First-principles data

According to PET-OMAD-S (machine-learned potential), A15 V3Ir [Pm-3n] has a unit-cell volume of 105.7 Å³, a number of formula units Z of 2 and a volume per atom of 13.21 Å³.
At the SevenNet-0 (machine-learned potential) level, TiSiO4 (titanium orthosilicate) [#65] shows a unit-cell volume (12 atoms) of 111.9 Å³.
According to MACE-MPA-0 (machine-learned potential), MgCd2ZnTeSe3 [#1] has a unit cell volume (8 atoms) of 233.7 Å³.
At the r²SCAN+U level, CrF3 [Im-3] shows a conventional cell volume (32 atoms) of 397.8 Å³.
According to DFT (PBE), NbIr3 [#221] has a unit cell volume of 60.17 Å³ and a number of formula units Z of 1.
At the DFT (PBEsol) level, MgYAgAu [#139] shows a cell volume (16 atoms) of 322.2 Å³ and a volume per atom of 20.14 Å³.
According to DFT (PBE), Ca2CuZn2P3 [#194] has a unit cell volume of 304.8 Å³ and a number of atoms in the cell of 16.
At the PET-OMAD-S (machine-learned potential) level, Rb3As (rubidium arsenide) [#194] shows a unit cell volume of 334.4 Å³, a number of formula units Z of 2 and a volume per atom of 41.79 Å³.
At the r²SCAN+rVV10 level, Rb2LiSc3S6 [#160] shows a volume of the unit cell (hexagonal axes) of 810.7 Å³, a number of formula units Z of 3 and a volume per atom of 22.52 Å³.
According to DFT (PBEsol), Y2In3AlN6 [#38] has a conventional cell volume (24 atoms) of 303.7 Å³ and a volume per atom of 12.65 Å³.
According to rVV10, ZnPI [#63] has a cell volume V (Z = 4) of 331.1 Å³.
At the r²SCAN+D4 level, GePOBr7 [#146] shows a unit cell volume (hexagonal axes, Z = 3) of 1028 Å³ and a volume per atom of 34.26 Å³.
At the r2SCAN meta-GGA level, LaIn3 [#221] shows a cell volume V of 108.4 Å³ and a number of atoms in the cell of 4.
According to DFT (PBEsol), Ni3Sn [#59] has a volume of the unit cell of 99.42 Å³, a number of formula units Z of 2 and a volume per atom of 12.43 Å³.
At the DFT (PBEsol) level, Mg2Hg3S5 [#119] shows a unit-cell volume of 484.6 Å³ and a number of formula units Z of 2.
According to r2SCAN meta-GGA, Sr5P3 [#166] has a unit cell volume (hexagonal axes) of 750.2 Å³, a number of formula units Z of 3 and a volume per atom of 31.26 Å³.